Simulation summary

Calculations on In4AgRh5 [P4/mmm] with r²SCAN yield an energy above hull of 40 meV/atom, a cohesive energy of 4.34 eV/atom, a states at Fermi level of 0.32 per eV per atom, an unenhanced Sommerfeld coefficient of 7.6 mJ/(mol K²) and a density of 11.04 g/cm³.